Simulation summary

Sc6Rh5Al7 in P63/mcm by r2SCAN => energy above hull (E_hull) 0.0 meV/atom, E_coh 5.21 eV per atom, density of states at the Fermi level 0.49 per eV per atom, γ_band 20.9 mJ/(mol K²), ρ_calc 5.40 g/cm3
CuMg4Ni3 in P4/mmm, tetragonal by r2SCAN => energy above hull (E_hull) 64 meV/atom, E_coh 3.16 eV per atom, density of states at the Fermi level 0.42 per eV per atom, γ_band 7.92 mJ/(mol K²), ρ_calc 4.96 g/cm3
In2W3O12 in Pbcn by r2SCAN => heat capacity C_v at 50 K 85 J/(mol K), heat capacity C_v at 100 K 172 J/(mol K), heat capacity C_v at 200 K 269 J/(mol K), heat capacity C_v at 298 K 318 J/(mol K), heat capacity C_v at 600 K 384 J/(mol K), heat capacity C_v at 1000 K 408 J/(mol K)
MoO2PSr in P4/mmm, tetragonal, pressure: 12 GPa by PBEsol+DMFT => electronic heat capacity coefficient 4.355 mJ/(mol K²)
CaCO3 in C2/c by r2SCAN, harmonic => r2SCAN first phonon gap ω_top/ω_bottom (no gap = 1) 1.1, phonon zero-point energy computed with the r2SCAN functional 97.5 meV/atom, phonon entropy at 298 K calculated with r2SCAN 72.0 J/(mol K); vs observed: CaCO3 (R-3c): standard entropy 88.7 J/(mol K) (298 K)
PSU2 in R-3m, rhombohedral by r2SCAN => energy above hull (E_hull) 0.0 meV/atom, E_coh 5.90 eV per atom, density of states at the Fermi level 0.64 per eV per atom, γ_band 6.04 mJ/(mol K²), ρ_calc 9.95 g/cm3, DFT+SOC formation energy -1.583 eV per atom
Cs2KScF6 in Fm-3m by a learned potential, quasi-harmonic to first order, at constant pressure, on a structure that the potential relaxed and DFT didn't => molar heat capacity C_p at room temperature using a machine-learning force field 233 J/(mol K)
B19 MoIr in Pmma by PBEsol+DMFT => electronic heat capacity coefficient 3.368 mJ/(mol K²)
PtAu in P-3m1 by r2SCAN => energy above hull (E_hull) 53 meV/atom, E_coh 4.50 eV per atom, density of states at the Fermi level 0.79 per eV per atom, γ_band 3.72 mJ/(mol K²), ρ_calc 19.85 g/cm3, DFT+SOC formation energy 0.044 eV per atom
Ni3SiW2 in P63/mmc, hexagonal by r2SCAN => energy above hull (E_hull) 7 meV/atom, E_coh 6.06 eV per atom, density of states at the Fermi level 0.66 per eV per atom, γ_band 9.30 mJ/(mol K²), ρ_calc 13.17 g/cm3, DFT+SOC formation energy -0.292 eV per atom
PtRu in P4/mmm, tetragonal by PBEsol+DMFT => electronic heat capacity coefficient 7.470 mJ/(mol K²)
Ag2CSc3 in Cmmm, orthorhombic by r2SCAN => energy above hull (E_hull) 72 meV/atom, E_coh 4.60 eV per atom, density of states at the Fermi level 0.75 per eV per atom, γ_band 10.68 mJ/(mol K²), ρ_calc 5.60 g/cm3